## CoNiAgCu (Pmm2)
optB88-vdW results
total magnetic moment per atom: 0.5 μB per atom

## MgFeV(P2O7)2 (P1)
r²SCAN+U results
effective density of states in the valence band at 300 K: 6.7e+20 cm⁻³
energy separation to the next valence band of the same spin: 0.08 eV
separation of the valence-band edges of the two spin channels: 1.68 eV

## Sr2Al7Ge (P4mm)
DFT (r2SCAN) results
atomic volume: 22 Å3/atom

## R-3m YOF(01-12) on P63/mmc Ti(0001)
r²SCAN+rVV10 results
remark: this method missed its lab check
bulk static ε_zz of the film material (z along the film normal): 12.1
optical dielectric constant of the film's bulk crystal along the film normal: 3.31

## Li3Ni2SbO6 (C2/m)
r²SCAN+U results
energy separation to the next valence band of the same spin: 0.00 eV

## KGaF4 (Pnma)
r²SCAN shifted to the HSE06 gap results
direct absorption onset at α = 1 μm⁻¹: 8.34 eV
computed optical absorption onset relative to E_g: 0.33 eV
direct absorption onset at α = 10 μm⁻¹: 8.95 eV
direct absorption coefficient at 589 nm: 0.00 per μm
theoretical maximum power conversion efficiency of a 0.5 μm thick solar cell from direct absorption: 0.0 %

## Ni4Ta2O9 (P-3c1)
r²SCAN+U and HSE06 results
centre of the most intense infrared absorption band: 615 cm⁻¹
IR intensity of the most intense mode: 2070 km/mol
total IR intensity: 12521 km/mol
frequency of the highest polar LO mode: 786 cm⁻¹

## U3N5 (P21/c)
DFT (r2SCAN) results
density: 11.46 g cm⁻³
energy above the convex hull of competing phases: 19 meV atom⁻¹
crystal binding energy relative to isolated atoms: 6.69 eV/atom

## SrRh2Zn2B (P4/mmm)
DFT (r2SCAN) results
shear modulus: 68.0 GPa
modulus of elasticity in tension: 169 GPa
Poisson's ratio σ: 0.24
density: 7.27 g cm⁻³
hydrostatic bulk modulus: 105 GPa
A^U: 0.57

## Hf2Ti3VN6 (P-3m1)
DFT-PBEsol results
remark: without LO-TO splitting
highest Γ-point phonon frequency: 590 cm⁻¹

## Fe2CoInN (P4/mmm)
DFT (r2SCAN) results
reflectance (λ = 450 nm): 48 %
reflectance (λ = 550 nm): 45 %
reflectance (λ = 633 nm): 46 %
reflectance (λ = 650 nm): 46 %

## V4Si4O13 (P-1)
r²SCAN+U results
shear modulus: 55 GPa
modulus of elasticity in tension: 143 GPa